Simulation summary

Nb8Cu2AlIn (P422); r2SCAN meta-GGA; theoretical band gap: 0.00 eV
Ba₂La₃Ti₃NbO₁₅ (P3c1); G0W0 with spin-orbit coupling; theoretical band gap: 4.92 eV
Rb2MoS4 (Pnma); HSE06 hybrid DFT; theoretical band gap: 2.29 eV
Y2MnO2Se2 (C2/m); HSE06 hybrid DFT; theoretical band gap: 2.84 eV
BaSrNdAlSe₅ (Fmmm); HSE06 hybrid DFT (remark: 4f levels left out); theoretical band gap: 1.86 eV
SnSi2 (Imma), at 1 GPa; r2SCAN meta-GGA; theoretical band gap: 0.00 eV
3R-WSe₂ (R3m), (0001)-plane biaxial strain: +1%; rev-vdW-DF2; theoretical band gap: 0.97 eV; vs measured: unstrained WSe2 (layer-type, P63/mmc): band gap 1.2 eV
Ga₂AlF₆ (C2/m); HSE06 hybrid DFT; theoretical band gap: 0.00 eV
Rb3KIn2Br6 (C2/m); HSE06 hybrid DFT; theoretical band gap: 3.64 eV
BaScP (P4/nmm), (101) surface, 7.8 Å film; TASK; theoretical band gap: 0.00 eV
Ta₁₀Si₃Bi₆ (C2), NM calculation; r2SCAN+rVV10; theoretical band gap: 0.00 eV
NiRh₂Se₄ (C2/m); HSE06 hybrid DFT; theoretical band gap: 0.11 eV